DFT results

IrPTe (space group P213), holes | r²SCAN + spin-orbit coupling (remark: The undoped crystal's own electrons and holes change the coefficient by 10 μV/K or more up to 10¹⁸ per cm³ at 900 K, and the second set's often at heavier doping and lower temperature too. Those values hang on the gap, and on giving electrons and holes the same relaxation time. r2SCAN usually makes a gap too narrow. HSE06 gives these bands a gap of 1.45 eV) | maximum PF/τ at 300 K with a Seebeck coefficient of at least 100 μV/K in magnitude 17 ×10¹⁰ W/(m K² s)
tetragonal Mg2ZrPd (space group P4/mmm, No. 123) | HSE06 (remark: doubtful: it includes the strain energy of another functional's geometry) | heat of formation -0.3 eV atom⁻¹